DFT results

According to r2SCAN meta-GGA, InRuO4 (No. 65) has a site magnetic moment (max.) of 1.53 Bohr magnetons, a volume magnetization μ_0M of 0.00 T and an energy of the lowest non-ferromagnetic order relative to the ferromagnetic state of -37 meV per magnetic atom.

According to r2SCAN meta-GGA, Co3C2 (No. 194) (remark: the magnetic order is undecided) has a site magnetic moment (max.) of 1.97 Bohr magnetons, a volume magnetization μ_0M of 0.00 T, a magnitude of the spin polarization at the Fermi level of 0.00 % and an energy of the lowest non-ferromagnetic order relative to the ferromagnetic state of -1 meV per magnetic atom.

At the r2SCAN meta-GGA level, Sr2Mo3O5 (No. 139) shows a site magnetic moment (max.) of 0.83 Bohr magnetons, a volume magnetization μ_0M of 0.00 T, a magnitude of the spin polarization at the Fermi level of 0.00 % and an energy of the lowest non-ferromagnetic order relative to the ferromagnetic state of -189.6 meV per magnetic atom.

At the r2SCAN meta-GGA level, Ni2Pd9AgTe2 (No. 123) (remark: the magnetic order is undecided) shows a site magnetic moment (max.) of 1.29 Bohr magnetons, a volume magnetization μ_0M of 0.11 T and a magnitude of the spin polarization at the Fermi level of 8 %.

At the r2SCAN+U level, MnTi2O2(PO4)2 (No. 14) (remark: the magnetic order is undecided) shows a site magnetic moment (max.) of 4.22 Bohr magnetons, a volume magnetization μ_0M of 0.33 T and an energy of the lowest non-ferromagnetic order relative to the ferromagnetic state of 0.0 meV per magnetic atom.

According to r2SCAN meta-GGA, V5Ru (No. 65) (remark: the magnetic order is undecided) has a site magnetic moment (max.) of 0.42 Bohr magnetons, a volume magnetization μ_0M of 0.04 T, a magnitude of the spin polarization at the Fermi level of 18 % and an energy of the lowest non-ferromagnetic order relative to the ferromagnetic state of 2 meV per magnetic atom.

At the r2SCAN meta-GGA level, La3V4Fe3 (No. 194) shows a site magnetic moment (max.) of 2.67 Bohr magnetons, a volume magnetization μ_0M of 0.14 T and a magnitude of the spin polarization at the Fermi level of 8 %.

According to r2SCAN meta-GGA, Sr3Ru2O7 (No. 36) (remark: the magnetic order is undecided) has a site magnetic moment (max.) of 1.12 Bohr magnetons, a volume magnetization μ_0M of 0.30 T, a magnitude of the spin polarization at the Fermi level of 100 % and an energy of the lowest non-ferromagnetic order relative to the ferromagnetic state of 0.0 meV per magnetic atom.